DFT results

At the DD-RSH-CAM level, O vacancy in Cu3Ta7O19 (space group P63/m) (site 4e at 0 0 0.16) (remark: further charges may be stable) shows a charge-state transition level (2+/+) referenced to the VBM of 2.09 eV, a charge-state transition level (2+/+) under the CBM of 1.27 eV, a charge-state transition level (+/0) referenced to the VBM of 2.49 eV and a donor ionization energy (+/0) of 0.86 eV.
According to LDA, Au2SnSb2 (space group R-3m, No. 166) ((0001) in-plane biaxial strain of +3%) has an electronic DOS in a window of about ±0.2 eV centered on the Fermi energy of 0.502 states/eV per atom, an E_strained − E_unstrained of 8.152 meV/atom and a mean in-plane normal stress in the tension-positive convention of 1.983 GPa.
According to PBEsol, PbHg2STe2 (space group P3m1) has a computed energy band gap of 0.00 eV.
According to r2SCAN, Ac2AgIn3 (space group Cm, No. 8) has a 6d-projected local density of states at the Fermi level per eV per actinium atom of 0.90, a 5f-projected local density of states at the Fermi level per eV per actinium atom of 0.082, a 4d-projected local density of states at the Fermi level per eV per silver atom of 0.048, a 5s-projected local density of states at the Fermi level per eV per indium atom of 0.033 and a 5p-projected local density of states at the Fermi level per eV per indium atom of 0.25.